DFT results

Within HSE06, Zn3PtMg2 (R-3m, No. 166) is found to have a unit cell volume (hexagonal axes, Z = 3) of 293.1 Å³ and a volume per atom of 16.28 Å³. Within MS-B86bl, Si3C (Pmn21, No. 31) is found to have a unit cell volume of 119.1 Å³ and a number of formula units Z of 2.